{"formula": "Sn2Na2S3", "sg": "Cm", "xc": "r2SCAN+rVV10", "modulus of rigidity [GPa]": 16, "modulus of elasticity in tension [GPa]": 40}
{"formula": "C49 zirconium disilicide", "measured": "Young's modulus = 234.8 GPa (orthorhombic), Poisson's ratio = 0.22, density = 4.9 g/cm³ (theoretical density)", "xc": "r2SCAN", "modulus of rigidity [GPa]": 101, "modulus of elasticity in tension [GPa]": 240, "ν": 0.19, "density [g/cm3]": 4.87, "bulk modulus under hydrostatic loading [GPa]": 128, "universal anisotropic index": 0.30}
{"formula": "O1-cobalt(IV) oxide", "sg": "P-3m1", "xc": "r2SCAN+U+rVV10", "modulus of rigidity [GPa]": 43.9, "modulus of elasticity in tension [GPa]": 111, "ν": 0.26, "density [g/cm3]": 5.11, "bulk modulus under hydrostatic loading [GPa]": 43.6, "universal anisotropic index": 12}
{"formula": "magnesium polonide", "sg": "F-43m", "measured": "MgPo (NiAs type, P63/mmc): density = 6.7 g/cm³ (calculated from lattice parameters)", "xc": "r2SCAN+rVV10", "modulus of rigidity [GPa]": 11.1, "modulus of elasticity in tension [GPa]": 30.0, "ν": 0.35, "density [g/cm3]": 5.33, "bulk modulus under hydrostatic loading [GPa]": 33.4, "universal anisotropic index": 1.0}
{"formula": "CuZrGe2", "sg": "P4/nmm", "xc": "r2SCAN", "modulus of rigidity [GPa]": 79, "modulus of elasticity in tension [GPa]": 196}
{"formula": "Al2MgTe4", "sg": "I-42m", "xc": "r2SCAN+rVV10", "modulus of rigidity [GPa]": 16.8, "modulus of elasticity in tension [GPa]": 43.1, "ν": 0.29, "density [g/cm3]": 4.37, "bulk modulus under hydrostatic loading [GPa]": 33.0, "universal anisotropic index": 1.5}
{"formula": "AlCuGeTe4", "sg": "I-4", "xc": "r2SCAN+rVV10", "modulus of rigidity [GPa]": 23.8, "modulus of elasticity in tension [GPa]": 59.3, "ν": 0.25, "density [g/cm3]": 5.49, "bulk modulus under hydrostatic loading [GPa]": 39.4, "universal anisotropic index": 0.66}
{"formula": "AlZnAuNb", "sg": "Pmmm", "xc": "r2SCAN", "modulus of rigidity [GPa]": 70.0, "modulus of elasticity in tension [GPa]": 182, "ν": 0.30, "density [g/cm3]": 9.94, "bulk modulus under hydrostatic loading [GPa]": 152, "universal anisotropic index": 0.31}
{"formula": "ZnPtNb2", "sg": "Pmmm", "xc": "r2SCAN", "modulus of rigidity [GPa]": 78.5, "modulus of elasticity in tension [GPa]": 208, "ν": 0.32, "density [g/cm3]": 11.6, "bulk modulus under hydrostatic loading [GPa]": 196, "universal anisotropic index": 2.2}
{"formula": "Ir2Y6O", "sg": "P21/c", "xc": "r2SCAN", "modulus of rigidity [GPa]": 28.6, "modulus of elasticity in tension [GPa]": 76.2, "ν": 0.33, "density [g/cm3]": 7.31, "bulk modulus under hydrostatic loading [GPa]": 75.3, "universal anisotropic index": 0.69}
{"formula": "Ta6CaC3S6", "sg": "C2/m", "xc": "r2SCAN", "modulus of rigidity [GPa]": 59.9, "modulus of elasticity in tension [GPa]": 149, "ν": 0.24, "density [g/cm3]": 8.20, "bulk modulus under hydrostatic loading [GPa]": 91.2, "universal anisotropic index": 1.2}
{"formula": "Ni8MnMg3", "sg": "R3m", "xc": "r2SCAN", "modulus of rigidity [GPa]": 72.9, "modulus of elasticity in tension [GPa]": 187, "ν": 0.28, "density [g/cm3]": 6.55, "bulk modulus under hydrostatic loading [GPa]": 143, "universal anisotropic index": 0.16}
{"formula": "GdK3As2S8", "sg": "C2/c", "xc": "r2SCAN+rVV10", "modulus of rigidity [GPa]": 10.8, "modulus of elasticity in tension [GPa]": 27.3, "ν": 0.27, "density [g/cm3]": 3.01, "bulk modulus under hydrostatic loading [GPa]": 18.2, "universal anisotropic index": 0.74}
{"formula": "zinc hexathiohypodiphosphate", "sg": "C2/m", "measured": "density = 3.207 g/cm³ (monoclinic, calculated from lattice parameters, X-ray)", "xc": "r2SCAN+rVV10", "modulus of rigidity [GPa]": 20.8, "modulus of elasticity in tension [GPa]": 52.4, "ν": 0.26, "density [g/cm3]": 3.23, "bulk modulus under hydrostatic loading [GPa]": 27.9, "universal anisotropic index": 5.4}
{"formula": "Y2Si", "sg": "P-62m", "xc": "r2SCAN", "modulus of rigidity [GPa]": 45.4, "modulus of elasticity in tension [GPa]": 112, "ν": 0.23, "density [g/cm3]": 4.48, "bulk modulus under hydrostatic loading [GPa]": 69.9, "universal anisotropic index": 0.20}
{"formula": "SnNi2Tb6", "sg": "Immm", "xc": "r2SCAN", "modulus of rigidity [GPa]": 23.0, "modulus of elasticity in tension [GPa]": 61.0, "ν": 0.33, "density [g/cm3]": 8.58, "bulk modulus under hydrostatic loading [GPa]": 58.3, "universal anisotropic index": 0.05}
{"formula": "In5IrTb", "sg": "P4/mmm", "xc": "r2SCAN", "modulus of rigidity [GPa]": 40.2, "modulus of elasticity in tension [GPa]": 104}
{"formula": "CoIr2Ge4", "sg": "C2/m", "xc": "r2SCAN", "modulus of rigidity [GPa]": 52.5, "modulus of elasticity in tension [GPa]": 140, "ν": 0.33, "density [g/cm3]": 10.7, "bulk modulus under hydrostatic loading [GPa]": 135, "universal anisotropic index": 2.8}
{"formula": "MnHfSi", "sg": "P-62m", "xc": "r2SCAN", "modulus of rigidity [GPa]": 96.2, "modulus of elasticity in tension [GPa]": 235, "ν": 0.22, "density [g/cm3]": 9.21, "bulk modulus under hydrostatic loading [GPa]": 141, "universal anisotropic index": 0.38}
{"formula": "Co12NdB6", "sg": "R-3m", "xc": "r2SCAN", "modulus of rigidity [GPa]": 122, "modulus of elasticity in tension [GPa]": 307, "ν": 0.26, "density [g/cm3]": 8.10, "bulk modulus under hydrostatic loading [GPa]": 214, "universal anisotropic index": 0.15}
{"formula": "RhRuZr4", "sg": "P4/mmm", "xc": "r2SCAN", "modulus of rigidity [GPa]": 62.5, "modulus of elasticity in tension [GPa]": 164, "ν": 0.31, "density [g/cm3]": 8.22, "bulk modulus under hydrostatic loading [GPa]": 142, "universal anisotropic index": 0.12}
{"formula": "Al2Ti5C3", "sg": "R-3m", "xc": "r2SCAN", "modulus of rigidity [GPa]": 132, "modulus of elasticity in tension [GPa]": 310, "ν": 0.17, "density [g/cm3]": 4.16, "bulk modulus under hydrostatic loading [GPa]": 159, "universal anisotropic index": 0.03}
{"formula": "PdTi2Si2", "sg": "P4/mbm", "xc": "r2SCAN", "modulus of rigidity [GPa]": 103, "modulus of elasticity in tension [GPa]": 256, "ν": 0.25, "density [g/cm3]": 5.83, "bulk modulus under hydrostatic loading [GPa]": 167, "universal anisotropic index": 0.31}
{"formula": "TiScC2", "sg": "P63/mmc", "xc": "r2SCAN", "modulus of rigidity [GPa]": 142, "modulus of elasticity in tension [GPa]": 343, "ν": 0.21, "density [g/cm3]": 4.27, "bulk modulus under hydrostatic loading [GPa]": 196, "universal anisotropic index": 0.04}
{"formula": "Ag2Mg7", "sg": "P-3m1", "xc": "r2SCAN", "modulus of rigidity [GPa]": 21.4, "modulus of elasticity in tension [GPa]": 56.1, "ν": 0.31, "density [g/cm3]": 3.53, "bulk modulus under hydrostatic loading [GPa]": 49.1, "universal anisotropic index": 4.6}
{"formula": "LaIrAl3", "sg": "I4mm", "xc": "r2SCAN", "modulus of rigidity [GPa]": 39.0, "modulus of elasticity in tension [GPa]": 103, "ν": 0.32, "density [g/cm3]": 6.76, "bulk modulus under hydrostatic loading [GPa]": 95.1, "universal anisotropic index": 0.12}
{"formula": "CdBi6Te4", "sg": "R-3m", "xc": "r2SCAN+rVV10", "modulus of rigidity [GPa]": 17, "modulus of elasticity in tension [GPa]": 43}
{"formula": "Sr2BaO3", "sg": "Fddd", "xc": "r2SCAN", "modulus of rigidity [GPa]": 49, "modulus of elasticity in tension [GPa]": 124}
{"formula": "Bi3Na6K2Rb", "sg": "P-3m1", "xc": "r2SCAN+rVV10", "modulus of rigidity [GPa]": 14, "modulus of elasticity in tension [GPa]": 34}
{"formula": "InPtGe", "sg": "C2/m", "xc": "r2SCAN", "modulus of rigidity [GPa]": 49.3, "modulus of elasticity in tension [GPa]": 129, "ν": 0.31, "density [g/cm3]": 11.2, "bulk modulus under hydrostatic loading [GPa]": 111, "universal anisotropic index": 0.74}
{"formula": "Y5Sb4S", "sg": "I4/m", "xc": "r2SCAN+rVV10", "modulus of rigidity [GPa]": 44.5, "modulus of elasticity in tension [GPa]": 110, "ν": 0.24, "density [g/cm3]": 5.75, "bulk modulus under hydrostatic loading [GPa]": 70.3, "universal anisotropic index": 0.99}
{"formula": "VMoO5", "sg": "Cm", "xc": "r2SCAN+U", "modulus of rigidity [GPa]": 53.8, "modulus of elasticity in tension [GPa]": 134, "ν": 0.24, "density [g/cm3]": 4.44, "bulk modulus under hydrostatic loading [GPa]": 69.1, "universal anisotropic index": 2.0}